First-principles data

crystal, space group, system, functional, remark, result
MgGeN2 (magnesium germanium nitride), "Cm, No. 8", "Mg monovacancy, site 2a at 0.25 0 0.75", r²SCAN with HSE06 band edges, further charges may be stable, transition level (2+/0) above E_v 0.21 eV; transition level (2+/0) below E_c 2.54 eV; double acceptor level (-/2-) above E_v 1.82 eV; double acceptor level (-/2-) below E_c 0.94 eV
Al1 Cu1 Hg2 S4, "I-4, No. 82", "Sm substituting for Hg, site 2c at 0 0.5 0.25", r²SCAN with HSE06 band edges, 4f levels left out, donor level (+/0) above E_v 1.33 eV; donor level (+/0) below E_c 0.01 eV
MgO (magnesium oxide), -, interstitial Pd, r²SCAN with HSE06 band edges, -, triple donor level (3+/2+) above E_v 0.49 eV; triple donor level (3+/2+) below E_c 6.05 eV; double donor level (2+/+) above E_v 2.17 eV; double donor level (2+/+) below E_c 4.37 eV; donor level (+/0) above E_v 3.12 eV; donor level (+/0) below E_c 3.42 eV
As1 O4 P1, "P21/m, No. 11", "O monovacancy, site 4f at 0.2 0.56 0.23", DD-RSH-CAM, "further charges may be stable; By its imaginary polar vibration the perfect crystal would distort at 0 K, and these numbers are for the undistorted form", transition level (2+/0) above E_v 4.28 eV; transition level (2+/0) below E_c 3.51 eV
ZnTiF6 (zinc hexafluorotitanate), "R-3, No. 148", Zn antisite on the Ti site, HSE06, -, double acceptor level (-/2-) above E_v 2.84 eV; double acceptor level (-/2-) below E_c 3.71 eV
Mg3As2, Ia-3, Cu on Mg's site, r²SCAN with HSE06 band edges, further charges may be stable, acceptor level (0/-) above E_v 0.80 eV; acceptor level (0/-) below E_c 1.25 eV
F8 Sr1 Y2, "C2/m, No. 12", "F monovacancy, site 8j at 0.19 0.14 0.57", r²SCAN with HSE06 band edges, further charges may be stable, donor level (+/0) above E_v 7.54 eV; donor level (+/0) below E_c 1.87 eV; acceptor level (0/-) above E_v 8.19 eV; acceptor level (0/-) below E_c 1.22 eV
4H-silicon carbide, -, pair made of a C interstitial and interstitial F, r2SCAN, the host may rearrange around C_i–F_i(+3); the host may rearrange around C_i–F_i(+1), transition level (3+/+) above E_v 0.23 eV
Ca2 O8 Pt3, "R-3m, No. 166", "Cl substituting for O, site 6c at 0 0 0.1", r²SCAN with HSE06 band edges, further charges may be stable, donor level (+/0) above E_v 1.08 eV; donor level (+/0) below E_c 1.83 eV; acceptor level (0/-) above E_v 1.77 eV; acceptor level (0/-) below E_c 1.14 eV
As1 Ca4 O1 P1, "I4mm, No. 107", Se substituting for As, HSE06, -, donor level (+/0) above E_v 2.03 eV; donor level (+/0) below E_c 0.00 eV
Ba2 Ca1 O6 U1, "C2/m, No. 12", Nb substituting for U, HSE06, -, transition level (+/-) above E_v 1.08 eV; transition level (+/-) below E_c 3.03 eV
amorphous germanium-oxygen (33.3 at.% Ge and 66.7 at.% O), -, "interstitial Cl, mean over sites", r2SCAN, the same calculation in HSE06 failed its lab check; a learned potential made the glass, donor level (+/0) above E_v 1.14 eV; acceptor level (0/-) above E_v 1.34 eV; transition level (+/-) above E_v 1.24 eV
Al2 Be1 N4 Si1, "I-42m, No. 121", Be antisite on the Al site, HSE06, further charges may be stable, acceptor level (0/-) above E_v 1.08 eV; acceptor level (0/-) below E_c 3.61 eV
Nb2 O9 Sr4, "P63/m, No. 176", "O monovacancy, site 12i at 0.08 0.35 0.6", DD-RSH-CAM, further charges may be stable, double donor level (2+/+) above E_v 4.24 eV; double donor level (2+/+) below E_c 2.89 eV; donor level (+/0) above E_v 4.94 eV; donor level (+/0) below E_c 2.19 eV
ordered Hf0.5Zr0.5O2, "Pc, No. 7", "pair made of Si substituting for Hf and a Hf monovacancy, an ordered alloy", r2SCAN, the host may rearrange around Si_Hf–v_Hf(-1); Si_Hf–v_Hf(-4) may not be converged, transition level (-/4-) above E_v 1.04 eV
GaS (gallium(II) sulfide), "R-3m, No. 166", Cl substituting for S, r²SCAN+rVV10 with HSE06 band edges, -, transition level (+/-) above E_v 1.64 eV; transition level (+/-) below E_c 0.78 eV
Cu4SnP10, R3m, "P vacancy, site 9b at 0.17 0.83 0.33", r²SCAN with HSE06 band edges, -, donor level (+/0) above E_v 0.86 eV; donor level (+/0) below E_c 0.19 eV; acceptor level (0/-) above E_v 0.99 eV; acceptor level (0/-) below E_c 0.06 eV
Al2 Ca1 O6 Si1, "Cc, No. 9", Al antisite on the Si site, DD-RSH-CAM, further charges may be stable, acceptor level (0/-) above E_v 2.43 eV; acceptor level (0/-) below E_c 6.28 eV
ordered Hf0.25Zr0.75O2, "P1, No. 1", Nb substituting for Hf, r²SCAN with HSE06 band edges, -, acceptor level (0/-) above E_v 4.22 eV
Ag1 Cu2 S4 Sb1, "I-42m, No. 121", Sb monovacancy, r²SCAN with HSE06 band edges, further charges may be stable, donor level (+/0) above E_v 0.67 eV; donor level (+/0) below E_c 0.04 eV
Ga3AlP4, P-43m, P vacancy, r²SCAN with HSE06 band edges, further charges may be stable, transition level (-/3-) above E_v 2.01 eV; transition level (-/3-) below E_c 0.28 eV
β-mercury sulfide, -, interstitial H, r²SCAN+rVV10 with HSE06 band edges, -, donor level (+/0) above E_v 0.39 eV; donor level (+/0) below E_c 0.00 eV
ordered ZnTe0.2Se0.8, "I-4m2, No. 119", "Te antisite on the Zn site, site 4e at 0 0 0.19", DD-RSH-CAM, further charges may be stable, double donor level (2+/+) above E_v 0.59 eV; double donor level (2+/+) below E_c 2.02 eV; donor level (+/0) above E_v 0.89 eV; donor level (+/0) below E_c 1.71 eV; transition level (0/2-) above E_v 2.17 eV; transition level (0/2-) below E_c 0.44 eV
YPS4, I41/acd, "Y vacancy, site 8a at 0 0.25 0.38", r²SCAN with HSE06 band edges, further charges may be stable, transition level (+/-) above E_v 1.20 eV; transition level (+/-) below E_c 2.01 eV; double acceptor level (-/2-) above E_v 1.51 eV; double acceptor level (-/2-) below E_c 1.70 eV; triple acceptor level (2-/3-) above E_v 1.55 eV; triple acceptor level (2-/3-) below E_c 1.66 eV